Calculated properties

We ran PBEsol+DMFT on TaTiHf4 in No. 38 and found that its Sommerfeld coefficient is 26.244 mJ/(mol K²). We ran PBEsol+DMFT on Ni5Ge in No. 65 and found that its Sommerfeld coefficient is 31.716 mJ/(mol K²). We ran PBEsol+DMFT on FeMnTa2 in No. 123 and found that its Sommerfeld coefficient is 16.760 mJ/(mol K²). We ran PBEsol+DMFT on CuRhO3 in No. 12 (constrained to the CoCuO3 lattice) and found that its Sommerfeld coefficient is 11.275 mJ/(mol K²). When CoNbTiSi2 in No. 12 is calculated with PBEsol+DMFT, the Sommerfeld coefficient is 7.740 mJ/(mol K²). When Ni5Pd2Co in No. 71 is calculated with PBEsol+DMFT, the Sommerfeld coefficient is 202.00 mJ/(mol K²). We ran PBEsol+DMFT on Ru3Zr2GeSi3 in No. 38 and found that its Sommerfeld coefficient is 12.402 mJ/(mol K²). We ran PBEsol+DMFT on FeAl in Pm-3m (-2% uniaxial strain along [110]) and found that its Sommerfeld coefficient is 11.296 mJ/(mol K²). We ran PBEsol+DMFT on AlRu3 in No. 225 and found that its Sommerfeld coefficient is 21.500 mJ/(mol K²). We ran PBEsol+DMFT on antiperovskite tetracobalt nitride (Co4N) (-1.5% biaxial strain parallel to (111)) and found that its Sommerfeld coefficient is 131.05 mJ/(mol K²). We ran PBEsol+DMFT on Co2Ru2TiHfSc2 in No. 99 (superlattice, 1/1 stacking) and found that its Sommerfeld coefficient is 10.072 mJ/(mol K²). When the (10-10) surface plane of MoSc6As2 in No. 189 (thickness t = 6.3 Å) is calculated with PBEsol+DMFT, the Sommerfeld coefficient is 9.900 mJ/(mol K²).